Simulation summary

At the r2SCAN level, TiMo2Ga [Fm-3m] shows a mass density of 8.35 g/cm^3, a cohesive energy of 4.62 eV/atom and a total DOS at the Fermi energy of 1.164 per eV per atom. At the r2SCAN level, Si₅Te₆ [#12] shows a mass density of 5.402 g/cm^3, a mean nearest-neighbour distance of 2.767 Å, a lattice constant a of 6.971 Å, a unit-cell parameter b of 12.15 Å, a c of 6.983 Å and a β angle of the conventional unit cell of 109.6 °. At the r2SCAN level, LaYAl₂O₆ [#123] shows a mass density of 6.027 g/cm^3, a mean nearest-neighbour distance of 2.010 Å, a lattice constant a of 3.734 Å, a c of 7.466 Å and an average of the 6 shortest interatomic distances from the Al site of 1.867 Å. According to r2SCAN+rVV10, GeBPO₅ [#1] has a mass density of 3.57 g/cm^3, an energy above the convex hull of competing phases of 68 meV per atom and a cohesive energy of 5.70 eV/atom.